Computed values

When BaVCl3 in P21/m is calculated with r2SCAN+U, the cell volume V is 259.5 Å³ and the number of atoms in the cell is 10.